orthorhombic Na<sub>2</sub>W<sub>2</sub>O<sub>7</sub> in Cmc2<sub>1</sub> by r2SCAN shifted to the HSE06 gap → onset of direct absorption at 1 per μm 4.39 eV, calculated onset above band gap 0.80 eV, onset of direct absorption at 10 per μm 4.61 eV, direct absorption at 589 nm 0.00 per μm, efficiency of an ideal solar cell 0.5 μm thick by direct absorption 0.0 %